Computed values

## CoF4 [R-3]
r2SCAN+U results
unit cell volume (hexagonal axes, Z = 9): 530.1 Å³
volume per atom: 11.78 Å³

## Sn₂CuAuNi₄ [No. 166]
PET-OMat-S (machine-learned potential) results
cell volume V (hexagonal axes, 24 atoms): 338.0 Å³

## Ni₂PdIrSi₄ [No. 6]
RPBE results
unit cell volume: 110.8 Å³
number of formula units Z: 1

## Fe₁₇La₂ [No. 166]
MACE-MPA-0 (machine-learned potential) results
unit cell volume (hexagonal axes, 57 atoms): 812.9 Å³
volume per atom: 14.26 Å³